First-principles data

monoclinic H5KO8P2 in P21/c, no. 14 / r2SCAN meta-GGA / average Bader volume of K: 20.4 Å3 / average Bader volume of H: 1.3 Å3 / average Bader volume of P: 2.8 Å3 / average Bader volume of O: 18.1 Å3